Computed values

Pb7Se6Te in R3m was studied in DFT (PBEsol), where its unit cell volume (hexagonal axes) equals 1572 Å³ and its number of atoms in the cell equals 42.

Within r2SCAN+rVV10, Na3Ba4AgTe3SeF4 in Cm is found to have a unit-cell volume of 818.6 Å³ and a number of formula units Z of 2.

K2Tl2SiTe4 in Cc was studied in r2SCAN+rVV10, where its unit-cell volume equals 1278 Å³, its number of formula units Z equals 4 and its volume per atom equals 35.50 Å³.

Within MACE-MPA-0 (machine-learned potential), CuAgAs2O4 in P1 is found to have a volume of the unit cell (8 atoms) of 135.4 Å³.

defect chalcopyrite HgGa2S4 in I-4 was studied in DFT (PBE), where its unit cell volume (Z = 2) equals 331.7 Å³.

Within MACE-MPA-0 (machine-learned potential), Pt3NiSi4 in R3 is found to have a unit cell volume (hexagonal axes) of 336.6 Å³, a number of atoms in the cell of 24 and a volume per atom of 14.02 Å³.

cubic Ba2BiSbO6 was studied in DFT (r2SCAN), where its unit-cell volume (Z = 4) equals 632.8 Å³ and its volume per atom equals 15.82 Å³.

Within PET-OMat-S (machine-learned potential), Mg3Se2Te in Cc is found to have a volume of the conventional unit cell of 702.9 Å³, a number of atoms in the cell of 24 and a volume per atom of 29.29 Å³.